First-principles data

| Compound | Space group | Functional | Maximum thickness-shear electromechanical coupling coefficient k² [%] | Maximum e_31,f of a clamped film [C/m²] | Energy harvesting figure of merit in the optimum orientation [GPa] |
|---|---|---|---|---|---|
| SiTe | Cmc21 | r²SCAN+rVV10 and r²SCAN | 3.5 | 0.29 | 0.9 |